Calculated properties

- SnSb$_2$Te$_4$ (R$\bar{3}$m, #166), at 3 GPa: DFT-HSE06 computed E$_g$ (direct) 0.203 eV
- Rb$_3$NbSe$_2$Te$_2$ (Fmm2, #42): DFT-PBEsol computed E$_g$ (direct) 1.392 eV
- chalcopyrite ZnSiN$_2$, at 2.5 GPa: DFT-HSE06 computed E$_g$ (direct) 4.832 eV
- GaSbO$_4$ (P2/c, #13): RS-DDH computed E$_g$ (direct) 3.694 eV, median of the optical transition energies 11.80 eV